Calculated properties

r2SCAN, from the elastic constants gives Si3P2 (No. 12) a longitudinal sound velocity vl (polycrystalline average) of 5.70 km/s, a shear-wave speed in the polycrystal of 3.34 km/s and a ΘD (elastic) of 341 K.
r2SCAN, from the elastic constants predicts that BeAs (P21/m) has a longitudinal sound velocity vl (polycrystalline average) of 6.12 km/s, a shear-wave speed in the polycrystal of 3.75 km/s and a ΘD (elastic) of 480 K.
r2SCAN, from the elastic constants gives CoPS (Pmn21) a longitudinal sound velocity vl (polycrystalline average) of 8.08 km/s, a shear-wave speed in the polycrystal of 5.03 km/s and a ΘD (elastic) of 689 K.
r2SCAN+rVV10, from the elastic constants gives CaIBr (Pnma) a longitudinal sound velocity vl (polycrystalline average) of 2.96 km/s, a shear-wave speed in the polycrystal of 1.60 km/s and a ΘD (elastic) of 160 K.
r2SCAN+rVV10, from the elastic constants predicts that ScNiAs (No. 216) has a longitudinal sound velocity vl (polycrystalline average) of 6.17 km/s, a shear-wave speed in the polycrystal of 3.55 km/s and a ΘD (elastic) of 465 K.
PBE, from the elastic constants gives CsHg4Bi3 (No. 123) a longitudinal sound velocity vl (polycrystalline average) of 1.98 km/s, a shear-wave speed in the polycrystal of 0.84 km/s and a ΘD (elastic) of 86 K.
r2SCAN, from the elastic constants predicts that CuNi3O4 (No. 221) has a longitudinal sound velocity vl (polycrystalline average) of 6.90 km/s, a shear-wave speed in the polycrystal of 3.53 km/s and a ΘD (elastic) of 564 K.
r2SCAN+rVV10, from the elastic constants gives RbNaCu2O4 (No. 11) a longitudinal sound velocity vl (polycrystalline average) of 4.28 km/s, a shear-wave speed in the polycrystal of 2.21 km/s and a ΘD (elastic) of 249 K.
r2SCAN, from the elastic constants gives beta-TiCu3 a longitudinal sound velocity vl (polycrystalline average) of 5.48 km/s, a shear-wave speed in the polycrystal of 2.72 km/s and a ΘD (elastic) of 386 K.